{"compound": "a-Sb44Te56", "method": "r²SCAN+rVV10", "remark": "a learned potential made the glass; its conductivities tend to be high", "minimum thermal conductivity at room temperature (Cahill-Pohl model) [W m⁻¹ K⁻¹]": 0.23, "high-temperature limit of the Cahill-Pohl minimum thermal conductivity [W m⁻¹ K⁻¹]": 0.24, "longitudinal acoustic (LA) sound velocity vLA [km/s]": 2.23, "transverse acoustic velocity [km/s]": 1.17}
{"compound": "C42H22N8O2", "space_group": "C2", "method": "r²SCAN+rVV10", "mean atoms-in-molecules (AIM) basin volume for C [Å³]": 9.7, "mean atoms-in-molecules (AIM) basin volume for H [Å³]": 6.3, "mean atoms-in-molecules (AIM) basin volume for O [Å³]": 16.1, "mean atoms-in-molecules (AIM) basin volume for N [Å³]": 23.2}
{"compound": "V3W on amorphous ZrO2", "method": "r2SCAN", "remark": "a learned potential made the glass", "separated-electrode WF [eV]": 3.94, "unrelaxed W_sep [J/m^2]": 3.90}
{"compound": "TiPtCuAu", "space_group": "I-4m2", "method": "r2SCAN", "average DOS within approximately ±0.4 eV of the Fermi level [states/eV per atom]": 0.604, "spin polarisation of the electronic states near the Fermi level [%]": 24.50, "largest atomic spin magnetic moment [Bohr magnetons]": 0.412}